r2SCAN meta-GGA predicts that BO8P2RbZn [P-1] (temperature: 300 K) has a phononic part of the thermal conductivity of 1.3 W/(m·K), a kL (no isotope scattering) of 1.4 W/(m·K), a lattice thermal conductivity κL for 100 nm grains of 1.2 W/(m·K), a lattice thermal diffusivity of 0.71 mm²/s, a constant-volume volumetric heat capacity ρc_v of 1.90 MJ/(m³ K) and a heat-capacity-weighted anharmonic linewidth (% of frequency) of 3.3. r2SCAN+U predicts that FeIn2PuO8 [Cmmm] (at 300 K) has an a-axis lattice thermal conductivity of 8.8 W/(m·K), a lattice thermal conductivity along the b axis of 4.0 W/(m·K) and a lattice thermal conductivity κl in the c direction of 6.4 W/(m·K). r2SCAN+U gives Mg2NiO3 [Immm] (at 300 K) an a-axis lattice thermal conductivity of 35 W/(m·K), a lattice thermal conductivity along the b axis of 34 W/(m·K) and a lattice thermal conductivity κl in the c direction of 28 W/(m·K). r2SCAN+rVV10 predicts that Ba2S2SiTe2 [P21/m] (temperature: 300 K) has a phononic part of the thermal conductivity of 1.4 W/(m·K), a kL (no isotope scattering) of 1.5 W/(m·K), a lattice thermal conductivity κL for 100 nm grains of 1.1 W/(m·K), a lattice thermal diffusivity of 1.2 mm²/s, a constant-volume volumetric heat capacity ρc_v of 1.22 MJ/(m³ K) and a heat-capacity-weighted anharmonic linewidth (% of frequency) of 2.1.